We ran r2SCAN+rVV10 on Ba2LaS3 (barium lanthanum sulfide) (space group P-3m1) and found that its states at the Fermi level is 0.29 per eV per atom.